Crystal	Symmetry	Case	expt.	Theory	Remark	Average electron effective mass [mₑ]
Ca3Al2As4	Pnnm, no. 58	-	-	r2SCAN meta-GGA	-	0.34
MgCd4S3Te2	R3m	-	-	HSE06 hybrid DFT	-	0.17
platinum dioxide	R-3m, no. 166	-	-	r2SCAN+rVV10	-	0.98
K2BrCl8	P-1, no. 2	-	-	r2SCAN+rVV10	-	5.70
Na3Ba2B6O12F	P63/m	-	-	r2SCAN meta-GGA	-	0.54
Ac(NO3)2Br	C2/c, no. 15	-	-	r2SCAN meta-GGA	-	14.00
RbLiCl2	P4/nmm, no. 129	-	-	LDA (VWN)	-	0.42
Cs2POF5	I4mm	-	-	DFT-LDA	-	0.64
Rb2InGaAs2O	Cm, no. 8	at 1 GPa	-	r2SCAN meta-GGA	doubtful	0.30
AuScSnSeS2	Cmcm, no. 63	-	-	r2SCAN meta-GGA	-	0.37
indium(III) selenide	Cc, no. 9	-	In2Se3 (phase not stated): electron mass = 0.24 m_e	r2SCAN+rVV10	-	0.15
CdCrF6	R-3, no. 148	-	-	r2SCAN+U	-	17.00
Pa2O2Cl5	Cmmm, no. 65	-	-	r2SCAN+rVV10	-	18.00
NaAlAg2Cl6	R3, no. 146	at 6 GPa	-	HSE06 hybrid DFT	-	0.36
LiSi2As3	Cc, no. 9	-	-	r2SCAN meta-GGA	-	0.33
Tl4PbSe3	P4/ncc, no. 130	-	-	r2SCAN+rVV10	-	0.19
SnSi5	I-4m2	-	-	BEEF-vdW	-	0.30
SrSbS4	P-1, no. 2	(001) plane strained biaxially by +3%, remaining dimensions unchanged	-	DFT (PBEsol)	-	0.48
Tl2PbVCl6	P-1	-	-	r2SCAN+U+rVV10	-	1.10
Y9InSi3S21	R3, no. 146	-	-	r2SCAN meta-GGA	-	0.95
POF	P21, no. 4	-	-	HSE06+D3(BJ)	doubtful	1.40
Na3BiS4	I-42m, no. 121	-	-	DFT (PBEsol)	-	0.55
BiMnSe2Br	C2/m, no. 12	-	-	r2SCAN+rVV10	-	0.39
HoErGeBr2	P3m1, no. 156	-	-	r2SCAN+rVV10	-	0.30
NiGeTaO6	P42nm, no. 102	-	-	r2SCAN+U	-	2.20
V5O4(BO3)2	P21212, no. 18	-	-	r2SCAN+U	-	7.20
K2Hg2PtCl8	C2/m	-	-	r2SCAN+rVV10	-	0.84
Na3Np3HfS8	R-3m, no. 166	-	-	r2SCAN meta-GGA	-	0.43
TlMg(SO4)2	R-3, no. 148	-	-	r2SCAN meta-GGA	-	2.10
Na2CdGeF8	Cmmm	-	-	r2SCAN meta-GGA	-	0.62
RbLiErCl5	C2/c, no. 15	-	-	r2SCAN+rVV10	-	1.60
Se2S	P21, no. 4	-	-	rev-vdW-DF2	doubtful: it relaxed to a cell whose proportions differ from the given one's by over 8%	0.38